Computed values

Crystal	Symmetry	Case	Method	Remark	Result
Cr8O21	P-1	-	r²SCAN+U and HSE06	-	strongest infrared line 759 cm-1; strongest infrared line's intensity 8083 km/mol; total infrared intensity 26681 km/mol; highest polar longitudinal frequency 1097 cm-1
Hg2GeO4	Fddd	-	r2SCAN	-	bulk over shear modulus 3.22; longitudinal sound speed 3.36 km/s; transverse sound speed 1.57 km/s; mean sound speed 1.77 km/s; Debye temperature 215 K; minimum lattice thermal conductivity 0.60 W/(m K)
Sr2Bi2O5	P21/m	Sn on Bi's site, site 2e at 0.62 0.25 0.04	DD-RSH-CAM	-	transition level above valence band (+1/-1) 2.70 eV; transition level below conduction band (+1/-1) 1.37 eV
Sc2TiAl	Cmcm	-	r2SCAN	the magnetic order is undecided	largest atomic moment 1.08 μB; magnetisation 0.00 T; size of the spin polarisation at Fermi level 0.00 %
LiTbO2	Pnma	-	r2SCAN	-	highest phonon frequency 704 cm-1; highest longitudinal phonon frequency at gamma 704 cm-1; mean phonon frequency 335 cm-1; Debye temperature of the mean phonon frequency 642 K; widest phonon gap 0 cm-1; zero point energy 62.2 meV/atom
BiInS2	C2/c	holes	r²SCAN + SOC	The undoped crystal's own electrons and holes change the coefficient by 10 μV/K or more up to 10²¹ per cm³ at 300 K, up to 10²¹ at 600 K and up to 10²¹ at 900 K, and the second set's often at heavier doping and lower temperature too. Those values, of which some even have their sign reversed, hang on the overlap, and on giving electrons and holes the same relaxation time. r2SCAN can close a real gap. HSE06 gives these bands no gap	Seebeck coefficient at 300 K (doping 1e+20 per cm³) -1 μV/K
HfPd8Sb2	Immm	-	r2SCAN	-	unscreened plasma energy of free electrons 2.87 eV; least unscreened plasma energy over polarisations 2.25 eV; plasmonic quality −ε1/ε2 at 633 nm 0.05; sunlight absorbed by an opaque piece 42 %; daylight through a 10 nm film 23 %; width of hyperbolic range 0.00 eV
Na2Co2MnO6	C2/m	-	r²SCAN+U	-	mean Bader charge (Na) 0.88 e; mean Bader charge (Co) 1.48 e; mean Bader charge (Mn) 1.98 e; mean Bader charge (O) -1.12 e